P-62m SrP(10-10) on P-62m SrAs(10-10) was studied in r²SCAN+rVV10 with HSE06 band edges, where its valence band step from SrAs to SrP equals -0.261 eV and its conduction band step from SrAs to SrP equals 0.303 eV. Within r²SCAN+rVV10 with HSE06 band edges, emplectite BiCuS2(001) with a monoclinic InTaO4(11-1) overlayer is found to have a valence band step from BiCuS2 to InTaO4 of -2.46 eV and a conduction band step from BiCuS2 to InTaO4 of 1.70 eV. hexagonal CdSe(0001)A with a rhombohedral Fe2O3(0001) overlayer was studied in r²SCAN+rVV10 with HSE06 band edges, where its valence band step from CdSe to Fe2O3 equals -0.96 eV and its conduction band step from CdSe to Fe2O3 equals 1.02 eV. Within r²SCAN+rVV10 with HSE06 band edges, perovskite LaRhO3(001) with an orthorhombic Sb2Se3(100) overlayer is found to have a valence band step from LaRhO3 to Sb2Se3 of 0.289 eV and a conduction band step from LaRhO3 to Sb2Se3 of -0.516 eV. Within r²SCAN+rVV10 with HSE06 band edges, Pbam Bi2Al4O9(001) on Fd-3m Ge(100), fit 3 is found to have a valence band step from Ge to Bi2Al4O9 of -2.75 eV and a conduction band step from Ge to Bi2Al4O9 of 0.442 eV. cubic PbS(111) with a hexagonal CdS(0001)A overlayer was studied in r²SCAN+rVV10 with HSE06 band edges, where its valence band step from PbS to CdS equals -1.57 eV and its conduction band step from PbS to CdS equals 0.176 eV. Within r²SCAN+rVV10 with HSE06 band edges, hexagonal InN(0001)A with a rhombohedral KLaO2(0001) overlayer is found to have a valence band step from InN to KLaO2 of 0.739 eV and a conduction band step from InN to KLaO2 of 5.18 eV. Within r²SCAN+rVV10 with HSE06 band edges, rhombohedral Al2O3(0001) with a fluorite-type HgF2(111) overlayer is found to have a valence band step from Al2O3 to HgF2 of -0.402 eV and a conduction band step from Al2O3 to HgF2 of -6.11 eV. Within r²SCAN+rVV10 with HSE06 band edges, Fm-3m NaCl(110) on C2/m Sb2AsS2(20-1) is found to have a valence band step from Sb2AsS2 to NaCl of -3.17 eV and a conduction band step from Sb2AsS2 to NaCl of 2.90 eV. Within r²SCAN+rVV10 with HSE06 band edges, perovskite YScO3(100) with an orthorhombic Bi2SiO5(110) overlayer is found to have a valence band step from YScO3 to Bi2SiO5 of 0.40 eV. SiO2(001) [I-42d] with a tetragonal Rb2CaH4(001) overlayer was studied in r²SCAN+rVV10 with HSE06 band edges, where its valence band step from SiO2 to Rb2CaH4 equals 5.20 eV and its conduction band step from SiO2 to Rb2CaH4 equals 1.80 eV. I4/mmm Ca4P2O(101) on R-3m Bi2Te3(0001) was studied in r²SCAN+rVV10 with HSE06 band edges, where its valence band step from Bi2Te3 to Ca4P2O equals 0.747 eV and its conduction band step from Bi2Te3 to Ca4P2O equals 2.52 eV. tetragonal CuGaTe2(110) with a cubic BaSnO3(100) overlayer, lattice match 2 was studied in r²SCAN+rVV10 with HSE06 band edges, where its valence band step from CuGaTe2 to BaSnO3 equals -2.58 eV and its conduction band step from CuGaTe2 to BaSnO3 equals -1.19 eV. tetragonal ZrO2(001) with a 4H SiC(11-20) overlayer was studied in r²SCAN+rVV10 with HSE06 band edges, where its valence band step from ZrO2 to SiC equals 3.04 eV and its conduction band step from ZrO2 to SiC equals 0.49 eV. cubic GaAs(110) with a cubic Xe(100) overlayer was studied in r²SCAN+rVV10 with HSE06 band edges, where its valence band step from GaAs to Xe equals -2.92 eV and its conduction band step from GaAs to Xe equals 2.74 eV. orthorhombic MoO3(100) with a rock-salt TmN(100) overlayer was studied in r²SCAN+rVV10 with HSE06 band edges (remark: 4f levels left out), where its valence band step from MoO3 to TmN equals 2.77 eV and its conduction band step from MoO3 to TmN equals 0.51 eV.